Computed values

Calculations on K2Ti2O5 (#12) with DFT (r2SCAN) yield a mean atomic volume of 15.6 Å^3/atom.

With hybrid DFT (HSE06), we obtain for K4LiCuAsP (#8) a mean atomic volume of 28.4 Å^3/atom.

With MACE-MPA-0 (machine-learned potential), we obtain for Cs2TlInF6 (#225) a mean atomic volume of 22.4 Å^3/atom.

Calculations on GaGeTe (#12) (+2.25% uniaxial deformation along [100]) with DFT (LDA) yield a mean atomic volume of 26.9 Å^3/atom.

Calculations on Be3Zn5S5Se3 (P3m1) with DFT (r2SCAN) yield a mean atomic volume of 18.8 Å^3/atom.

Calculations on NiTaF6 (#225) with DFT (r2SCAN) yield a mean atomic volume of 16.1 Å^3/atom.

Calculations on Sr2HfPt4Ga3 (#115) with DFT (r2SCAN) yield a mean atomic volume of 20.4 Å^3/atom.

Calculations on V2W2Al (#12) with DFT (r2SCAN) yield a mean atomic volume of 14.7 Å^3/atom.